Simulation summary

LDA gives Hf3ZrCo4Ni4In4 in P-43m (remark: doubtful) an energy of mixing from HfCoNiIn and ZrCoNiIn in the F-43m structure of 0.103 meV/atom.